When monoclinic La$_6$Se$_5$ in C2/m is calculated with r²SCAN+rVV10, the mean atomic volume is 30 Å^3/atom.
When Y4GeO8 in C2/m is calculated with r²SCANh, the computed energy gap is 4.3 eV.
When P on In's site in InAlP2 in I-42d (in the growth that favours it most) is calculated with r²SCAN with HSE06 band edges, the defect formation enthalpy with the Fermi energy at midgap is 1.93 eV.
We ran r²SCAN on monoclinic NiCu$_2$Zn in C2/m and found that its minimum Cu–Cu interatomic distance is 2.48 angstrom, its Ni–Cu nearest-neighbor distance is 2.51 angstrom and its Ni–Zn nearest-neighbor distance is 2.51 angstrom.
We ran r²SCAN+rVV10 and HSE06 on monoclinic KGdGeS$_4$ in P2$_1$ and found that its ε$_s$ is 9.
We ran r²SCAN on CsEr2Cu3Se5 in Cmcm and found that its main component V$_{zz}$ of the EFG tensor at Cs is 8.44 ×10²¹ V/m², its asymmetry parameter η of the Cs EFG tensor is 0.56, its magnitude of C$_Q$(Cs) is 0.700 MHz and its highest NQR transition frequency for Cs is 0.145 MHz.
We ran r²SCAN on tetragonal Sr$_2$Ga$_5$Al$_3$ in P$\bar{4}$m2 and found that its L* is 82, its CIELAB a* is 0.00, its yellowness (b*) is -3 and its C* value in CIELAB color space is 3.
When F on O's site next to interstitial H in cubic Y2O3 in Ia-3 is calculated with HSE06, the E$_{bind}$ (isolated defects minus complex) for Fermi level at the host's own trapped hole's level is -0.25 eV, the E$_{bind}$ (isolated defects minus complex) for E$_F$ = E$_v$ + E$_g$/2 is -0.25 eV, the E$_{bind}$ (isolated defects minus complex) for n-type limit, E$_F$ = E$_c$ is -0.28 eV and the E$_{bind}$ (isolated defects minus complex) for neutral defects is 3.71 eV.
When monoclinic Ag<sub>2</sub>S<sub>3</sub>SnTeZn in Cm, monoclinic is calculated with r²SCAN+rVV10, the mean atomic volume is 24 Å^3/atom.
When conduction electrons in orthorhombic BaAu$_2$SnS$_4$ in C222$_1$ is calculated with r²SCAN with spin–orbit coupling (remark: The undoped crystal's own electrons and holes change the coefficient by 10 μV/K or more up to 10¹⁸ per cm³ at 900 K, and the second set's often at heavier doping and lower temperature too. Those values hang on the gap, and on giving electrons and holes the same relaxation time. r2SCAN usually makes a gap too narrow. HSE06 gives these bands a gap of 1.40 eV), the Seebeck coefficient α for a doping density of 1e+18/cm³ at 300 K is -377 μV/K, the Seebeck coefficient α for a doping density of 1e+19/cm³ at 300 K is -189 μV/K, the Seebeck coefficient α for a doping density of 1e+20/cm³ at 300 K is -58 μV/K and the Seebeck coefficient α for a doping density of 1e+21/cm³ at 300 K is -21 μV/K.
We ran r²SCAN+rVV10 on tetragonal C$_{25}$H$_{20}$Cl$_4$O$_8$S$_4$Si in I$\bar{4}$ and found that its mean Bader charge on hydrogen atoms is 0.07 e, its mean Bader charge on silicon atoms is 3.00 e, its mean Bader charge on carbon atoms is 0.16 e, its mean Bader charge on oxygen atoms is -1.15 e, its mean Bader charge on sulfur atoms is 0.31 e and its mean Bader charge on chlorine atoms is -0.14 e.
When rhombohedral Rb$_3$Y$_3$PuO$_8$ in R$\bar{3}$m is calculated with r²SCAN+U, the site-projected magnetic moment of Pu is 3.56 μ_B.
We ran r²SCAN on cubic Ba$_2$OsH$_6$ in Fm$\bar{3}$m (for T = 300 K) and found that its median mean free path Λ of thermal energy carriers is 49 nm, its median group velocity of heat-carrying phonons is 1.9 km s⁻¹ and its median lifetime of heat-carrying phonons is 24 ps.
When tetragonal ZnBeSe$_2$ in I$\bar{4}$2d is calculated with r²SCAN, the optical dielectric constant calculated with r2SCAN is 6.00.
When orthorhombic ZrCuSi in Pnma is calculated with r²SCAN, the ε″ (interband, 0.5 eV) is 38, the ε″ (interband, 0.75 eV) is 36, the ε″ (interband, 1 eV) is 26, the ε″ (interband, 1.25 eV) is 21, the ε″ (interband, 1.5 eV) is 19 and the ε″ (interband, 2 eV) is 19.
We ran r²SCAN on orthorhombic Cs$_2$TeOF$_4$ in Cmcm and found that its main component V$_{zz}$ of the EFG tensor at Te is -82.1 ×10²¹ V/m², its asymmetry parameter η of the Te EFG tensor is 0.01, its main component V$_{zz}$ of the EFG tensor at O is 12.7 ×10²¹ V/m², its asymmetry parameter η of the O EFG tensor is 0.06, its magnitude of C$_Q$(O) is 7.88 MHz and its highest NQR transition frequency for O is 2.36 MHz.
We ran r²SCAN on monoclinic Ca$_4$YbO(BO$_3$)$_3$ in Cm and found that its slope of E$_g$ versus pressure is 5.3 meV/GPa, its computed V(dE_g/dV) is -0.59 eV, its computed hydrostatic deformation potential of the lowest direct gap (dE/d ln V) is -1.00 eV, its slope of ln(magnetic moment) vs. ln(volume) is 0.01 and its bulk modulus under hydrostatic loading is 111 GPa.
We ran r²SCAN on orthorhombic YRhGa in Pnma and found that its ε″ (interband, 3 eV) is 12 and its ε″ (interband, 5 eV) is 7.0.
When Ca4Zn2Al in R-3m is calculated with PET-OMat-S (machine-learned potential), the mean atomic volume is 28 Å^3/atom.
When the lithium–3C-SiC (001) interface is calculated with r²SCAN with HSE06 band edges (remark: this method failed its lab check), the Schottky barrier to the conduction band is 0.35 eV and the Schottky barrier to the valence band is 1.87 eV.
When triclinic C$_{11}$H$_{11}$N$_5$O$_7$ in P$\bar{1}$ is calculated with r²SCAN+rVV10, the formation energy from the elements is -0.2 eV atom⁻¹.
When monoclinic EuAl$_2$Cl$_8$ in P2/c is calculated with r²SCAN+rVV10, the elastic stiffness constant C$_{44}$ is 9.6 GPa, the elastic stiffness constant C$_{55}$ is 5.3 GPa, the elastic stiffness constant C$_{66}$ is 2.5 GPa, the elastic stiffness constant C$_{15}$ is 1.6 GPa, the elastic stiffness constant C$_{25}$ is 0.9 GPa and the elastic stiffness constant C$_{35}$ is -2.0 GPa.
When La3Pt2AgIn3 in P-62m is calculated with r²SCAN, the formation energy from the elements is -0.9 eV atom⁻¹.
When monoclinic Ba$_2$PuO$_6$ in C2/m is calculated with r²SCAN, the net magnetic moment μ is 0.2 μB per atom.
When rhenium (0001) deposited on tantalum(V) nitride (011) is calculated with r²SCAN+rVV10, the interface distance d$_{int}$ is 0.95 angstrom.
When tetragonal NbCo$_2$ in I4/mmm (double counting: fixed, bands: r2scan, kelvin: 300) is calculated with r²SCAN+DMFT at 300 K with a fixed double counting, the spectral weight on magnetic ions normalised to the total at the poorer edge of the DMFT energy gap, assigned 0 if there is no gap or a broad band sets it is 0.00 %.
When tetragonal NaFe$_2$Sb$_2$ in I4/mmm (uniaxial strain ∥ [100]: -0.8%) is calculated with PBEsol, the net magnetic moment μ is 0.8 μB per atom.
When trigonal MgAu$_2$Ga$_2$ in P$\bar{3}$m1 is calculated with r²SCAN+rVV10, the net magnetic moment μ is 0.0 μB per atom.
When orthorhombic BaTeS$_3$ in Pnma is calculated with r²SCAN+rVV10, the hole eff. mass (c direction) is 0.75 m₀, the hole effective mass along the b axis is 1.1 m₀ and the a-axis hole effective mass is 6.2 m₀.
We ran r²SCAN+U+rVV10 on cubic Cs$_2$PbNiBr$_6$ in Fm$\bar{3}$m and found that its separation of the two highest valence bands in the VBM spin channel is 0.33 eV.
We ran r²SCAN on La2Y3LuO9 in P3m1 (-1.6% biaxial strain in the (10-10) plane) and found that its strain energy is 2.539 meV atom⁻¹ and its mean biaxial stress (tension positive) is -1.654 GPa.
We ran r²SCAN on orthorhombic Nb$_3$CN$_2$ in Amm2 and found that its lowest zone-center optical phonon frequency (negative if imaginary) is 179.4 cm-1.